Task: estimate the DFT-r2SCAN result for UAuSi (P-6m2, #187).
Answer: E_hull 0.0 meV per atom, cohesive energy Ec 5.01 eV per atom, density of states at the Fermi energy 0.75 per eV per atom, band value of the electronic specific heat coefficient 5.28 mJ/(mol K²), D_calc 12.04 g/cc and formation energy per atom including spin-orbit coupling -0.524 eV per atom

Q: What does DFT-r2SCAN give for CePt2In (P63/mmc, #194)?
A: The E_hull is 0.0 meV per atom, the cohesive energy Ec is 5.43 eV per atom, the density of states at the Fermi energy is 1.14 per eV per atom, the band value of the electronic specific heat coefficient is 10.76 mJ/(mol K²), the D_calc is 12.61 g/cc and the formation energy per atom including spin-orbit coupling is -0.967 eV per atom.